With AM05, we obtain for hexagonal Al₂CO (aluminum monoxycarbide) (P-6m2) a volume of the conventional unit cell of 41.99 Å³, a number of atoms in the cell of 4 and a volume per atom of 10.50 Å³.
Calculations on Pb3O5 (Cmce) with r²SCAN yield a cell volume (128 atoms) of 1952 Å³.
With SevenNet-l3i5 (machine-learned potential), we obtain for orthorhombic CdHgTe₃Zn (Imm2) a volume of the conventional unit cell of 410.1 Å³, a number of atoms in the cell of 12 and a volume per atom of 34.18 Å³.
With optB88-vdW, we obtain for α-beryllium chloride a cell volume of 260.4 Å³, a number of atoms in the cell of 12 and a volume per atom of 21.70 Å³.
With DFT-LDA, we obtain for orthorhombic Ca₂Cl₂SiSr (Immm) a unit cell volume (12 atoms) of 300.8 Å³.
With r²SCAN, we obtain for orthorhombic In₃Sc₄Se (Cmmm) a volume of the unit cell of 383.0 Å³ and a number of atoms in the cell of 16.
Calculations on rhombohedral ordered Ga₀.₂Al₀.₈As₀.₂Sb₀.₈ (R3m) with TM yield a cell volume V (hexagonal axes, 30 atoms) of 830.8 Å³ and a volume per atom of 27.69 Å³.
Calculations on La2AuIn (P4/mmm) with r²SCAN yield a cell volume V (4 atoms) of 115.4 Å³.